C4H9NO4Se (Pc) / HSE06+D3 / mean distance d_avg of the 2 nearest atoms from the Se site: 1.932 Å